Calculated properties

orthorhombic MnPt5 (No. 65); r²SCAN; EFG tensor eigenvalue V_zz for Mn 1.02 ×10²¹ V/m²; EFG asymmetry (Mn) 0.06; Mn NQCC (absolute value) 8.16 MHz; highest NQR transition frequency for Mn 2.45 MHz
rhombohedral praseodymium aluminate; r²SCAN; EFG tensor eigenvalue V_zz for Al 0.139 ×10²¹ V/m²; EFG asymmetry (Al) 0.00; Al NQCC (absolute value) 0.494 MHz; highest NQR transition frequency for Al 0.148 MHz; EFG tensor eigenvalue V_zz for O 2.09 ×10²¹ V/m²; EFG asymmetry (O) 0.41
monoclinic C14H12ClCuN2O4 (No. 15); r2SCAN+rVV10; EFG tensor eigenvalue V_zz for N -6.63 ×10²¹ V/m²; EFG asymmetry (N) 0.29; N NQCC (absolute value) 3.28 MHz; highest NQR transition frequency for N 2.70 MHz; EFG tensor eigenvalue V_zz for Cu 17.6 ×10²¹ V/m²; EFG asymmetry (Cu) 0.14
monoclinic Sc5MgP6 (No. 12); r²SCAN; EFG tensor eigenvalue V_zz for Mg 0.07 ×10²¹ V/m²; EFG asymmetry (Mg) 0.11; Mg NQCC (absolute value) 0.320 MHz; highest NQR transition frequency for Mg 0.096 MHz
orthorhombic TiPdZn (No. 40); r²SCAN; EFG tensor eigenvalue V_zz for Ti 1.20 ×10²¹ V/m²; EFG asymmetry (Ti) 0.31; Ti NQCC (absolute value) 7.18 MHz; highest NQR transition frequency for Ti 1.52 MHz; EFG tensor eigenvalue V_zz for Pd 2.39 ×10²¹ V/m²; EFG asymmetry (Pd) 0.13
monoclinic Fe3Sb(PO4)4 (No. 6); r2SCAN+U; EFG tensor eigenvalue V_zz for Sb 4.91 ×10²¹ V/m²; EFG asymmetry (Sb) 0.19; Sb NQCC (absolute value) 64.4 MHz; highest NQR transition frequency for Sb 19.2 MHz
tetragonal Ba4AsP2 (No. 122); r2SCAN+rVV10; EFG tensor eigenvalue V_zz for Ba -7.01 ×10²¹ V/m²; EFG asymmetry (Ba) 0.16; Ba NQCC (absolute value) 40.0 MHz; highest NQR transition frequency for Ba 20.1 MHz; EFG tensor eigenvalue V_zz for As 0.89 ×10²¹ V/m²; EFG asymmetry (As) 0.00
trigonal CrTeBr (No. 156); r2SCAN+rVV10; EFG tensor eigenvalue V_zz for Cr 0.29 ×10²¹ V/m²; EFG asymmetry (Cr) 0.00; Cr NQCC (absolute value) 1.06 MHz; highest NQR transition frequency for Cr 0.532 MHz; EFG tensor eigenvalue V_zz for Te -16.2 ×10²¹ V/m²; EFG asymmetry (Te) 0.00
orthorhombic Tl3InF4 (No. 31); r2SCAN+rVV10; EFG tensor eigenvalue V_zz for In -16.7 ×10²¹ V/m²; EFG asymmetry (In) 0.06; In NQCC (absolute value) 311 MHz; highest NQR transition frequency for In 51.9 MHz
monoclinic Y6Sn2BiTe3 (No. 12); r2SCAN+rVV10; EFG tensor eigenvalue V_zz for Sn 1.30 ×10²¹ V/m²; EFG asymmetry (Sn) 0.04; EFG tensor eigenvalue V_zz for Bi 4.17 ×10²¹ V/m²; EFG asymmetry (Bi) 0.14; Bi NQCC (absolute value) 42.5 MHz; highest NQR transition frequency for Bi 7.08 MHz
cubic Ca6In2ON (No. 225); r²SCAN; EFG tensor eigenvalue V_zz for Ca -5.70 ×10²¹ V/m²; EFG asymmetry (Ca) 0.00; Ca NQCC (absolute value) 5.62 MHz; highest NQR transition frequency for Ca 1.20 MHz; EFG tensor eigenvalue V_zz for In 0.00 ×10²¹ V/m²; EFG tensor eigenvalue V_zz for O 0.00 ×10²¹ V/m²
monoclinic Tl2ZrI8 (No. 12); r2SCAN+rVV10; EFG tensor eigenvalue V_zz for Tl -17.7 ×10²¹ V/m²; EFG asymmetry (Tl) 0.20; EFG tensor eigenvalue V_zz for Zr -1.41 ×10²¹ V/m²; EFG asymmetry (Zr) 0.41; Zr NQCC (absolute value) 5.99 MHz; highest NQR transition frequency for Zr 1.74 MHz
hexagonal Ta2NbB6 (No. 191); r²SCAN; EFG tensor eigenvalue V_zz for Ta 10.2 ×10²¹ V/m²; EFG asymmetry (Ta) 0.00; Ta NQCC (absolute value) 782 MHz; highest NQR transition frequency for Ta 167 MHz; EFG tensor eigenvalue V_zz for Nb 4.17 ×10²¹ V/m²; EFG asymmetry (Nb) 0.00
tetragonal ScHfIn (No. 107); r²SCAN; EFG tensor eigenvalue V_zz for Sc 0.85 ×10²¹ V/m²; EFG asymmetry (Sc) 0.00; Sc NQCC (absolute value) 4.53 MHz; highest NQR transition frequency for Sc 0.970 MHz; EFG tensor eigenvalue V_zz for Hf 14.9 ×10²¹ V/m²; EFG asymmetry (Hf) 0.00
monoclinic Li3Co3MnO8 (No. 12); r2SCAN+U; EFG tensor eigenvalue V_zz for Mn 2.23 ×10²¹ V/m²; EFG asymmetry (Mn) 0.67; Mn NQCC (absolute value) 17.8 MHz; highest NQR transition frequency for Mn 4.97 MHz
MgHfPd2Ga2 (P-3m1); r²SCAN; EFG tensor eigenvalue V_zz for Mg -1.15 ×10²¹ V/m²; EFG asymmetry (Mg) 0.00; Mg NQCC (absolute value) 5.51 MHz; highest NQR transition frequency for Mg 1.65 MHz; EFG tensor eigenvalue V_zz for Hf -5.88 ×10²¹ V/m²; EFG asymmetry (Hf) 0.00